Ni$_{5}$Pt$_{4}$Au (P4/mmm) by r2SCAN => average volume of nickel atoms by Bader partitioning 10.1 Å^3, average volume of platinum atoms by Bader partitioning 16.4 Å^3, average volume of gold atoms by Bader partitioning 17.0 Å^3
RbCuBr3 (I4/mmm) by r2SCAN+U+rVV10 => average volume of rubidium atoms by Bader partitioning 27.9 Å^3, average volume of copper atoms by Bader partitioning 12.2 Å^3, average volume of bromine atoms by Bader partitioning 33.3 Å^3
Ba3Mg2Ag4Zn2 (P-3m1) by r2SCAN => average volume of barium atoms by Bader partitioning 30.2 Å^3, average volume of magnesium atoms by Bader partitioning 12.1 Å^3, average volume of silver atoms by Bader partitioning 39.2 Å^3, average volume of zinc atoms by Bader partitioning 25.5 Å^3
Co3RhPd (Cmcm) by r2SCAN => average volume of cobalt atoms by Bader partitioning 10.7 Å^3, average volume of rhodium atoms by Bader partitioning 15.3 Å^3, average volume of palladium atoms by Bader partitioning 15.1 Å^3
LaAgInGa$_{2}$ (I$\bar{4}$m2) by r2SCAN => average volume of lanthanum atoms by Bader partitioning 23.9 Å^3, average volume of silver atoms by Bader partitioning 22.2 Å^3, average volume of indium atoms by Bader partitioning 22.5 Å^3, average volume of gallium atoms by Bader partitioning 20.4 Å^3
ZrTiPt$_{2}$Sn$_{2}$ (Pm) by r2SCAN => average volume of zirconium atoms by Bader partitioning 14.6 Å^3, average volume of titanium atoms by Bader partitioning 11.3 Å^3, average volume of platinum atoms by Bader partitioning 26.9 Å^3, average volume of tin atoms by Bader partitioning 22.3 Å^3
SrCuAlTe$_{3}$ (P2$_{1}$/m) by r2SCAN+rVV10 => average volume of strontium atoms by Bader partitioning 20.2 Å^3, average volume of copper atoms by Bader partitioning 14.6 Å^3, average volume of aluminum atoms by Bader partitioning 7.8 Å^3, average volume of tellurium atoms by Bader partitioning 40.5 Å^3
YAu$_{4}$Bi (F$\bar{4}$3m) by r2SCAN => average volume of yttrium atoms by Bader partitioning 16.0 Å^3, average volume of gold atoms by Bader partitioning 21.1 Å^3, average volume of bismuth atoms by Bader partitioning 26.7 Å^3
PdPt$_{2}$Al$_{2}$ (P4/mbm) by r2SCAN => average volume of palladium atoms by Bader partitioning 17.8 Å^3, average volume of platinum atoms by Bader partitioning 23.2 Å^3, average volume of aluminum atoms by Bader partitioning 5.0 Å^3
RhSb (P63/mmc) by r2SCAN => average volume of rhodium atoms by Bader partitioning 17.9 Å^3, average volume of antimony atoms by Bader partitioning 20.4 Å^3
MnRhIr$_{6}$ (P4/mmm) by r2SCAN => average volume of manganese atoms by Bader partitioning 9.0 Å^3, average volume of rhodium atoms by Bader partitioning 12.6 Å^3, average volume of iridium atoms by Bader partitioning 15.1 Å^3
YCu$_{6}$Al$_{5}$ (Fddd) by r2SCAN => average volume of yttrium atoms by Bader partitioning 15.7 Å^3, average volume of copper atoms by Bader partitioning 17.6 Å^3, average volume of aluminum atoms by Bader partitioning 9.9 Å^3
RbFePuS$_{3}$ (P2$_{1}$/m) by r2SCAN+rVV10 => average volume of rubidium atoms by Bader partitioning 27.4 Å^3, average volume of iron atoms by Bader partitioning 12.6 Å^3, average volume of plutonium atoms by Bader partitioning 20.0 Å^3, average volume of sulfur atoms by Bader partitioning 31.4 Å^3
Ti$_{2}$RhPt$_{9}$ (P4/mmm) by r2SCAN => average volume of titanium atoms by Bader partitioning 8.7 Å^3, average volume of rhodium atoms by Bader partitioning 13.9 Å^3, average volume of platinum atoms by Bader partitioning 16.6 Å^3
C$_{4}$H$_{10}$INO (P2$_{1}$/c) by r2SCAN+rVV10 => average volume of carbon atoms by Bader partitioning 7.8 Å^3, average volume of hydrogen atoms by Bader partitioning 5.8 Å^3, average volume of oxygen atoms by Bader partitioning 13.9 Å^3, average volume of nitrogen atoms by Bader partitioning 10.2 Å^3, average volume of iodine atoms by Bader partitioning 54.1 Å^3
BaIr$_{2}$Zn (R$\bar{3}$m) by r2SCAN => average volume of barium atoms by Bader partitioning 29.7 Å^3, average volume of iridium atoms by Bader partitioning 25.2 Å^3, average volume of zinc atoms by Bader partitioning 16.3 Å^3
SnP4O12 (C2/c) by r2SCAN => average volume of tin atoms by Bader partitioning 9.3 Å^3, average volume of phosphorus atoms by Bader partitioning 2.9 Å^3, average volume of oxygen atoms by Bader partitioning 16.2 Å^3
Y$_{3}$ZnGe$_{2}$ (Pnma) by r2SCAN => average volume of yttrium atoms by Bader partitioning 17.8 Å^3, average volume of zinc atoms by Bader partitioning 21.3 Å^3, average volume of germanium atoms by Bader partitioning 32.2 Å^3
MnCu$_{3}$ (I4/mmm) by r2SCAN => average volume of manganese atoms by Bader partitioning 11.2 Å^3, average volume of copper atoms by Bader partitioning 12.7 Å^3
CaY$_{3}$Mn$_{4}$O$_{12}$ (Pm) by r2SCAN+U => average volume of calcium atoms by Bader partitioning 11.2 Å^3, average volume of yttrium atoms by Bader partitioning 12.0 Å^3, average volume of manganese atoms by Bader partitioning 7.3 Å^3, average volume of oxygen atoms by Bader partitioning 12.1 Å^3
SrPtWO$_{6}$ (P312) by r2SCAN => average volume of strontium atoms by Bader partitioning 17.7 Å^3, average volume of platinum atoms by Bader partitioning 12.9 Å^3, average volume of tungsten atoms by Bader partitioning 8.8 Å^3, average volume of oxygen atoms by Bader partitioning 14.6 Å^3
La$_{8}$IrPd$_{2}$ (C2/m) by r2SCAN => average volume of lanthanum atoms by Bader partitioning 32.8 Å^3, average volume of iridium atoms by Bader partitioning 33.5 Å^3, average volume of palladium atoms by Bader partitioning 33.0 Å^3
C$_{16}$H$_{14}$N$_{2}$O$_{3}$S (P$\bar{1}$) by r2SCAN+rVV10 => average volume of carbon atoms by Bader partitioning 10.4 Å^3, average volume of hydrogen atoms by Bader partitioning 6.0 Å^3, average volume of oxygen atoms by Bader partitioning 16.4 Å^3, average volume of nitrogen atoms by Bader partitioning 15.0 Å^3, average volume of sulfur atoms by Bader partitioning 5.5 Å^3
In$_{3}$O$_{3}$N (Ima2) by r2SCAN => average volume of indium atoms by Bader partitioning 13.2 Å^3, average volume of oxygen atoms by Bader partitioning 14.1 Å^3, average volume of nitrogen atoms by Bader partitioning 14.4 Å^3